Computed values

We ran DFT (r2SCAN) on Ba2MnTaO6 (space group P42/mmc) and found that its volume is 13.4 Å³ per atom.
When In4Ga2P5As (space group P3m1) is calculated with DFT (PBEsol), the volume is 24.1 Å³ per atom.